| Compound | Symmetry | Functional | Remark | Highest phonon wavenumber at q = 0 (without LO–TO splitting) [1/cm] |
|---|---|---|---|---|
| PtIn₆Ge₂O₉ | Fm-3m | r2SCAN | without LO-TO splitting | 772 |